1. Heusler Cu2TiIn (Fm-3m): r2SCAN average on-site force constant of Cu 78 N/m, average on-site force constant of Ti 125 N/m, average on-site force constant of In 146 N/m
2. monoclinic Cr2 O8 Rb1 Sc1 (C2/m, #12): r2SCAN average on-site force constant of Rb 27 N/m, average on-site force constant of Sc 225 N/m, average on-site force constant of Cr 1014 N/m, average on-site force constant of O 270 N/m
3. orthorhombic Mg1 N2 Zr1 (Pnma, #62): r2SCAN average on-site force constant of Mg 147 N/m, average on-site force constant of Zr 369 N/m, average on-site force constant of N 223 N/m
4. monoclinic Cr1 Mn1 S4 V1 (Cm, #8): r2SCAN average on-site force constant of Mn 123 N/m, average on-site force constant of Cr 169 N/m, average on-site force constant of V 133 N/m, average on-site force constant of S 139 N/m
5. tetragonal As1 Ba1 F1 Zn1 (P4/nmm, #129): r2SCAN average on-site force constant of Ba 93 N/m, average on-site force constant of Zn 66 N/m, average on-site force constant of As 103 N/m, average on-site force constant of F 61 N/m
6. trigonal F6 Mg2 Mn1 (P-31m, #162): r²SCAN+U average on-site force constant of Mg 211 N/m, average on-site force constant of Mn 147 N/m, average on-site force constant of F 117 N/m
7. HgZn3S4 (Pmn21): r2SCAN average on-site force constant of Hg 75 N/m, average on-site force constant of Zn 107 N/m, average on-site force constant of S 144 N/m
8. orthorhombic F7 K1 Pd1 Zr1 (Pnna, #52): r2SCAN average on-site force constant of K 32 N/m, average on-site force constant of Pd 225 N/m, average on-site force constant of Zr 448 N/m, average on-site force constant of F 116 N/m
9. Rb2AgGaF6 (Fm-3m): r2SCAN average on-site force constant of Rb 32 N/m, average on-site force constant of Ag 71 N/m, average on-site force constant of Ga 369 N/m, average on-site force constant of F 98 N/m
10. monoclinic Bi1 O3 Y3 (C2/m, #12): r2SCAN average on-site force constant of Y 175 N/m, average on-site force constant of Bi 92 N/m, average on-site force constant of O 143 N/m
11. CaNbF7 (P21/m): r2SCAN average on-site force constant of Ca 84 N/m, average on-site force constant of Nb 699 N/m, average on-site force constant of F 147 N/m
12. hexagonal LaCl$_3$: r²SCAN+rVV10 average on-site force constant of La 126 N/m, average on-site force constant of Cl 69 N/m
13. rhombohedral Ge1 Ni1 O3 (R-3, #148): r²SCAN+U average on-site force constant of Ni 202 N/m, average on-site force constant of Ge 434 N/m, average on-site force constant of O 261 N/m
14. rhombohedral Bi2 S6 Sn1 Sr1 (R3, #146): r²SCAN+rVV10 average on-site force constant of Sr 86 N/m, average on-site force constant of Bi 93 N/m, average on-site force constant of Sn 150 N/m, average on-site force constant of S 90 N/m
15. monoclinic B8 O1 (Pm, #6): r2SCAN average on-site force constant of B 397 N/m, average on-site force constant of O 475 N/m
16. triclinic In2 S5 Te1 (P1, #1): r²SCAN+rVV10 average on-site force constant of In 147 N/m, average on-site force constant of Te 179 N/m, average on-site force constant of S 118 N/m
17. rhombohedral Cl2 Li5 N1 (R-3m, #166): r2SCAN average on-site force constant of Li 61 N/m, average on-site force constant of N 155 N/m, average on-site force constant of Cl 50 N/m
18. monoclinic Cd1 Te2 Zn1 (Cm, #8): r²SCAN+rVV10 average on-site force constant of Cd 81 N/m, average on-site force constant of Zn 82 N/m, average on-site force constant of Te 115 N/m
19. tetragonal Bi2 Cu2 O2 S1 Se1 (P4mm, #99): r2SCAN average on-site force constant of Bi 132 N/m, average on-site force constant of Cu 39 N/m, average on-site force constant of O 125 N/m, average on-site force constant of Se 82 N/m, average on-site force constant of S 97 N/m
20. bcc Cr: r2SCAN average on-site force constant of Cr 177 N/m
21. orthorhombic Ba1 Ge1 Se2 (Pmc2$_1$, #26): r²SCAN+rVV10 average on-site force constant of Ba 80 N/m, average on-site force constant of Ge 100 N/m, average on-site force constant of Se 83 N/m
22. Cs2CdBr2Cl2 (I4/mmm): r²SCAN+rVV10 average on-site force constant of Cs 28 N/m, average on-site force constant of Cd 85 N/m, average on-site force constant of Br 38 N/m, average on-site force constant of Cl 51 N/m
23. monoclinic Ca1 Cu1 O3 Sr1 (C2/m, #12): r2SCAN average on-site force constant of Sr 139 N/m, average on-site force constant of Ca 122 N/m, average on-site force constant of Cu 245 N/m, average on-site force constant of O 140 N/m
24. rhombohedral Cr1 Cs2 F6 Na1 (R-3m, #166): r²SCAN+U average on-site force constant of Cs 41 N/m, average on-site force constant of Na 64 N/m, average on-site force constant of Cr 456 N/m, average on-site force constant of F 103 N/m